DFT results

Zr4RuCu in Cmmm
functional: r²SCAN
average Bader volume per Zr atom: 17.6 Å³
average Bader volume per Ru atom: 24.9 Å³
average Bader volume per Cu atom: 18.2 Å³

Ba2Au3Al in Pmm2
functional: r²SCAN
average Bader volume per Ba atom: 27.0 Å³
average Bader volume per Au atom: 33.2 Å³
average Bader volume per Al atom: 17.3 Å³

Pu3Li4AsS8 in R-3m
functional: r²SCAN
average Bader volume per Li atom: 4.0 Å³
average Bader volume per Pu atom: 19.9 Å³
average Bader volume per As atom: 16.2 Å³
average Bader volume per S atom: 29.8 Å³

InAu2Ag5 in Pbam
functional: r²SCAN
average Bader volume per Ag atom: 16.9 Å³
average Bader volume per Au atom: 20.6 Å³
average Bader volume per In atom: 16.9 Å³

TaPd6In in P4/mmm
functional: r²SCAN
average Bader volume per Ta atom: 12.8 Å³
average Bader volume per Pd atom: 16.1 Å³
average Bader volume per In atom: 15.0 Å³

Ir2RhCr in Ama2
functional: r²SCAN
average Bader volume per Cr atom: 8.9 Å³
average Bader volume per Rh atom: 14.0 Å³
average Bader volume per Ir atom: 15.8 Å³

PbFeO4 in P2/c
functional: r2SCAN+U
average Bader volume per Pb atom: 13.5 Å³
average Bader volume per Fe atom: 7.0 Å³
average Bader volume per O atom: 12.2 Å³

RbAgSnCl6 in P-31c
functional: r2SCAN+rVV10
average Bader volume per Rb atom: 28.8 Å³
average Bader volume per Ag atom: 19.8 Å³
average Bader volume per Sn atom: 12.5 Å³
average Bader volume per Cl atom: 32.8 Å³

Ba2Zn(BO3)2 in R-3m
functional: r²SCAN
average Bader volume per Ba atom: 21.6 Å³
average Bader volume per Zn atom: 8.8 Å³
average Bader volume per B atom: 1.6 Å³
average Bader volume per O atom: 13.7 Å³

Sc6CN2 in C2/m
functional: r²SCAN
average Bader volume per Sc atom: 13.4 Å³
average Bader volume per C atom: 18.2 Å³
average Bader volume per N atom: 15.4 Å³

C14H14N2O4 in P-1
functional: r2SCAN+rVV10
average Bader volume per C atom: 8.9 Å³
average Bader volume per H atom: 5.1 Å³
average Bader volume per O atom: 17.2 Å³
average Bader volume per N atom: 14.1 Å³

La2RuZn16 in R3m
functional: r²SCAN
average Bader volume per La atom: 22.3 Å³
average Bader volume per Ru atom: 18.6 Å³
average Bader volume per Zn atom: 15.3 Å³

Ni5ZrSc4 in P4/mmm
functional: r²SCAN
average Bader volume per Sc atom: 11.0 Å³
average Bader volume per Zr atom: 13.9 Å³
average Bader volume per Ni atom: 20.1 Å³

Al8NiZr2 in P4/mmm
functional: r²SCAN
average Bader volume per Zr atom: 16.3 Å³
average Bader volume per Ni atom: 28.6 Å³
average Bader volume per Al atom: 15.0 Å³

ordered Ag2In0.5Ga0.5 in Cmcm
functional: r²SCAN
average Bader volume per Ag atom: 18.2 Å³
average Bader volume per In atom: 19.1 Å³
average Bader volume per Ga atom: 16.5 Å³

AlGaPdSr in R3m
functional: r²SCAN
average Bader volume per Sr atom: 21.6 Å³
average Bader volume per Pd atom: 30.8 Å³
average Bader volume per Ga atom: 23.7 Å³
average Bader volume per Al atom: 16.0 Å³